DFT results

Compound & Symmetry & Method & Remark & Result \\
\hline
K3Mn(CO3)As & P21, No. 4 & r2SCAN & - & cell volume (Z = 2) 346.0 Å³ \\
Rb2KTeH & P4/mmm & LDA & - & cell volume 151.8 Å³; number of formula units Z 1; volume per atom 30.35 Å³ \\
Pd3In & Pm-3m, No. 221 & r²SCAN-L & - & cell volume 65.50 Å³; number of atoms in the cell 4; volume per atom 16.37 Å³ \\
ZnCd3O4 & Pm-3m & PBEsol & - & cell volume (8 atoms) 97.67 Å³ \\
PbZn3S4 & R3m, No. 160 & PBE & - & cell volume (hexagonal axes, Z = 3) 558.9 Å³; volume per atom 23.29 Å³ \\
Zn3Mo2O9 & P21/m, No. 11 & r²SCAN+U & - & cell volume (Z = 2) 409.6 Å³ \\
Hf2VS4Se2 & Cm & rev-vdW-DF2 & - & cell volume 382.5 Å³; number of formula units Z 2; volume per atom 21.25 Å³ \\
BeW6O12 & R-3, No. 148 & r2SCAN & - & cell volume (hexagonal axes, 114 atoms) 1391 Å³; volume per atom 12.20 Å³ \\
C13H8BrI2NO & P-1, No. 2 & r²SCAN+rVV10 & - & cell volume (52 atoms) 685.9 Å³ \\
TiO(CO3) & P-1, No. 2 & r²SCAN+rVV10 & - & cell volume (12 atoms) 129.5 Å³; volume per atom 10.79 Å³ \\
LaZrAu2Ge2 & P-3m1, No. 164 & HSE06 & - & cell volume (6 atoms) 126.7 Å³ \\
NiPd3Au7 & Cm, No. 8 & r2SCAN & - & cell volume 357.1 Å³; number of atoms in the cell 22 \\
Hf4TeSe3 & C2, No. 5 & r2SCAN & - & cell volume (16 atoms) 325.4 Å³ \\
Cs3Ta2BiO9 & P-3m1, No. 164 & SCAN+rVV10 & - & cell volume 216.4 Å³; number of formula units Z 1 \\
NaCu2LaP2 & P-3m1, No. 164 & vdW-DF2 & - & cell volume (6 atoms) 125.3 Å³ \\
Pb2TeI2 & R-3m & optB88-vdW & - & cell volume (hexagonal axes) 621.5 Å³; number of atoms in the cell 15 \\
Sn2Pb3CGe4 & Imm2, No. 44 & PBEsol & - & cell volume (20 atoms) 547.5 Å³; volume per atom 27.38 Å³ \\
Nb2S5 & C2 & PBE & - & cell volume (14 atoms) 376.8 Å³ \\
Sc4Zr2Al2ON & I4/mmm, No. 139 & PET-OMat-S (machine-learned potential) & - & cell volume (20 atoms) 344.0 Å³ \\
InGa5P2As4 & Pm, No. 6 & GFN1-xTB (tight binding) & - & cell volume (Z = 1) 283.8 Å³ \\
La3SbSe3 & R3c, No. 161 & r2SCAN & - & cell volume (hexagonal axes, 42 atoms) 1198 Å³; volume per atom 28.52 Å³ \\
rhombohedral KNbO3 & R3m, No. 160 & LDA & - & cell volume (hexagonal axes, 15 atoms) 186.5 Å³ \\
VCrIr3Fe3 & P-6m2, No. 187 & r2SCAN & doubtful & cell volume (8 atoms) 105.9 Å³; volume per atom 13.24 Å³ \\
Sc4AsTe4 & I4/m, No. 87 & PBEsol & - & cell volume 460.9 Å³; number of atoms in the cell 18; volume per atom 25.61 Å³ \\